DFT results

HfTi$_2$Ni$_3$PdAs$_4$ (#6) by r²SCAN => density of states at the Fermi level 0.18 per eV per atom
TlAs$_4$F$_{13}$ (#82) by HSE => calculated energy gap 6.81 eV
gamma-Y$_2$Si$_2$O$_7$, Pr atom occupying an Y lattice site (PrY), in the growth regime where the defect forms most readily by r²SCAN with HSE06 band edges => defect formation energy E^f for a mid-gap Fermi level 0.29 eV
ScZr4Ru5 (P4/mmm), (110) surface, 6.8 Å film by vdW-DF-cx (remark: doubtful: it includes the strain energy of another functional's geometry) => E$_{surf}$ 2.69 J/m²
Fr2Hg3Po2 (C2/m) by r²SCAN+rVV10 => solar absorptance of an opaque sample 68 %, visible light transmittance of a 10 nm film 48 %, width of the hyperbolic region 0.00 eV, avg. Im ε$_{inter}$ for λ from 800 to 2500 nm 4.8
AlB2-type BaGa2 (P6/mmm), (11-22) surface by r²SCAN+rVV10 => E$_{surf}$ 0.89 J/m²
Fe$_4$Co$_3$ (#139), at a pressure of 16 GPa by GAM => DOS within ~0.2 eV of E$_F$ 0.562 states/eV per atom, spin polarization P close to the Fermi level -54.76 %, highest spin moment of any atom 2.821 μB
AgCu$_2$GaTe$_4$ (#121) by GGA-PBEsol => atomic volume 26.8 Å³ per atom
MnSnS$_3$ (#62) by r²SCAN+rVV10 => bulk modulus 37 GPa
In2Ga2PAs3 (P3m1), +1.2% uniaxial strain along [0001] by r²SCAN => minimum optical phonon frequency ω$_{min}$ at the Γ point (imaginary modes negative) 40.35 1/cm
Y5IrGe2 (Pnma) by r²SCAN => atomic volume 25.0 Å³ per atom
CaZn$_3$SeTe$_3$ (#160) by GGA-PBEsol => minimum optical phonon frequency ω$_{min}$ at the Γ point (imaginary modes negative) 18.07 1/cm